First-principles data

When Cr3N (P6322, No. 182) is calculated with DFT-PBEsol, the unit cell volume (Z = 2) is 79.04 Å³.
When Ag3CsTe3 (Pm-3n, No. 223) is calculated with DFT-r2SCAN, the unit cell volume (Z = 2) is 474.6 Å³ and the volume per atom is 33.90 Å³.
When lithium chloride (LiCl) (P63/mmc, No. 194) is calculated with DFT-r2SCAN, the unit cell volume is 69.89 Å³, the number of atoms in the cell is 4 and the volume per atom is 17.47 Å³.
When B6MoO12 (R-3, No. 148) is calculated with r²SCAN+rVV10, the unit cell volume (hexagonal axes, 57 atoms) is 709.6 Å³ and the volume per atom is 12.45 Å³.
We ran DFT-r2SCAN on calcium pyroniobate (Ca2Nb2O7) (P-1, No. 2) and found that its unit cell volume (Z = 2) is 325.4 Å³.
We ran DFT-r2SCAN on Pd3V4 (P6/mmm, No. 191) and found that its unit cell volume (Z = 1) is 100.4 Å³.
When Sc4Te3Ti (Pm-3m, No. 221) is calculated with GAM (remark: doubtful), the unit cell volume is 209.7 Å³ and the number of atoms in the cell is 8.
We ran rev-vdW-DF2 on boron monosulfide (BS) (Fmm2, No. 42) and found that its unit cell volume is 220.0 Å³, its number of atoms in the cell is 16 and its volume per atom is 13.75 Å³.
When Er4Ga12Ni (Im-3m, No. 229) is calculated with DFT-PBE, the unit cell volume is 625.3 Å³ and the number of atoms in the cell is 34.
When HfO5W (Pc, No. 7) is calculated with DFT-PBE, the unit cell volume (14 atoms) is 198.8 Å³.
When Li4Pb7 (Immm, No. 71) is calculated with r²SCAN+rVV10, the unit cell volume (22 atoms) is 552.9 Å³.
We ran r²SCAN+rVV10 on C12H7BrN2O2S (P-1, No. 2) and found that its unit cell volume (50 atoms) is 561.5 Å³.
When Mo3SSe7W (Cm, No. 8) is calculated with r²SCAN+D3(BJ), the unit cell volume is 484.2 Å³ and the number of formula units Z is 2.
When ThPa3 (Pm-3m) is calculated with DFT-PBE, the unit cell volume is 106.8 Å³ and the number of formula units Z is 1.
We ran DFT-r2SCAN on VSn2O6 (C2/m) and found that its unit cell volume is 212.2 Å³ and its number of formula units Z is 2.
We ran BLYP on Ni2MnGa (Fm-3m) and found that its unit cell volume (16 atoms) is 205.3 Å³.
We ran MACE-MPA-0 (machine-learned potential) on GaLaSSe (Pm, No. 6) and found that its unit cell volume is 96.82 Å³ and its number of formula units Z is 1.
We ran DFT-PBEsol on Zr2TiPt4Si4 (Immm) and found that its unit cell volume is 347.6 Å³ and its number of formula units Z is 2.
We ran DFT-r2SCAN on LaN5Th3 (R3m, No. 160) and found that its unit cell volume (hexagonal axes, Z = 3) is 471.7 Å³ and its volume per atom is 17.47 Å³.
When N2ScY (C2/m, No. 12) is calculated with DFT-PBEsol, the unit cell volume (16 atoms) is 203.6 Å³.
When EuIn4Pd (Cmcm, No. 63) is calculated with PBE+U, the unit cell volume is 601.7 Å³, the number of formula units Z is 4 and the volume per atom is 25.07 Å³.
When GeHf2O6 (C2/c, No. 15) is calculated with PBE0, the unit cell volume (Z = 4) is 390.2 Å³ and the volume per atom is 10.84 Å³.
We ran DFT-HSE06 on AsBiCs4Sb4 (Fmm2, No. 42) and found that its unit cell volume (40 atoms) is 1986 Å³.
We ran DFT-PBEsol on NbVN (P4/nmm) and found that its unit cell volume (Z = 2) is 68.46 Å³.